DFT results

We ran PET-OMat-S (machine-learned potential) on Nb2Mn3Ge [P63/mmc] and found that its cell volume V (Z = 2) is 165.9 Å³ and its volume per atom is 13.83 Å³.

When tetragonal Mn₃Co₄Ga [I4₁/amd, tetragonal] is calculated with r²SCAN, the cell volume V (Z = 4) is 365.9 Å³ and the volume per atom is 11.43 Å³.

We ran r²SCAN+U on La16AgNi7O32 [P-1] and found that its cell volume V is 780.1 Å³ and its number of atoms in the cell is 56.

When Mg2Sn3O8 [P-1] is calculated with r²SCAN, the cell volume V is 151.8 Å³ and the number of atoms in the cell is 13.

When SnPb3 [I-42d] is calculated with PBEsol+SOC, the cell volume V (16 atoms) is 486.0 Å³.

When orthorhombic V₂Pd [Fmmm, orthorhombic] is calculated with PBEsol, the cell volume V (Z = 4) is 164.0 Å³ and the volume per atom is 13.67 Å³.

When monoclinic MgHf₂N [C2/m, monoclinic] is calculated with MS0, the cell volume V is 135.8 Å³ and the number of formula units Z is 2.

We ran SCAN+rVV10 on cinnabar CdTe [P3₁21, trigonal] and found that its cell volume V (6 atoms) is 183.6 Å³.

We ran r²SCAN+U+rVV10 on CrSnF7 [Cmme] and found that its cell volume V (Z = 4) is 412.6 Å³.

When orthorhombic K₂MnO₃ [Cmcm, orthorhombic] is calculated with PBE+U, the cell volume V is 383.3 Å³, the number of formula units Z is 4 and the volume per atom is 15.97 Å³.

When monoclinic YGaAlN₃ [P2₁, monoclinic] is calculated with PBEsol, the cell volume V is 152.7 Å³ and the number of atoms in the cell is 12.

When monoclinic Y₃ZrTi₂N₆ [C2/m, monoclinic] is calculated with PET-OMAD-S (machine-learned potential), the cell volume V (24 atoms) is 286.4 Å³.

When monoclinic ordered SrCuInSe₁.₅S₁.₅ [Cm, monoclinic] is calculated with r²SCAN, the cell volume V is 536.9 Å³ and the number of atoms in the cell is 24.

When trigonal Cd₂ZnSe₃ [P3m1, trigonal] is calculated with MACE-MPA-0 (machine-learned potential), the cell volume V (Z = 2) is 335.8 Å³.

When tetragonal ScHfSb [P4/nmm, tetragonal] is calculated with r²SCAN, the cell volume V (Z = 2) is 137.0 Å³.

When trigonal CuAl₅ [P3̄m1, trigonal] is calculated with WC, the cell volume V (6 atoms) is 91.84 Å³.